Calculated properties

hcp La (space group P63/mmc) by DFT (PBEsol) -> Drude plasma energy (mean over directions) 5.313 eV, Drude plasma energy (in the basal plane) 5.147 eV, Drude plasma energy (along c) 5.631 eV, resistivity times mean free path, ρλ (mean over directions) 8.257 10⁻¹⁶ Ω m², resistivity times mean free path, ρλ (in the basal plane) 8.817 10⁻¹⁶ Ω m², resistivity times mean free path, ρλ (along c) 7.325 10⁻¹⁶ Ω m²
PtTe (space group P63/mmc) by r2SCAN meta-GGA -> Drude plasma energy (mean over directions) 7.109 eV, Drude plasma energy (in the basal plane) 6.385 eV, Drude plasma energy (along c) 8.370 eV, resistivity times mean free path, ρλ (mean over directions) 8.409 10⁻¹⁶ Ω m², resistivity times mean free path, ρλ (in the basal plane) 10.74 10⁻¹⁶ Ω m², resistivity times mean free path, ρλ (along c) 5.863 10⁻¹⁶ Ω m²
beta-LiAl, 10 GPa by DFT (PBEsol) (remark: doubtful) -> Drude plasma energy (mean over directions) 2.892 eV
Re (space group Fm-3m) by DFT (PBEsol) -> Drude plasma energy (mean over directions) 9.691 eV, resistivity times mean free path, ρλ (mean over directions) 4.422 10⁻¹⁶ Ω m², Poisson's ratio (Hill average) 0.281, longitudinal speed of sound in a polycrystal 5.567 km/s, transverse speed of sound in a polycrystal 3.071 km/s, elastic Debye temperature 416.9 K [observed: Re (P63/mmc): longitudinal speed of sound = 5.36 km/s (298 K); Re (hcp, P63/mmc): Poisson's ratio = 0.296, transverse speed of sound = 2930 m/s; Re (phase not stated): Debye temperature = 430 K (calorimetric, from low-temperature heat capacity)]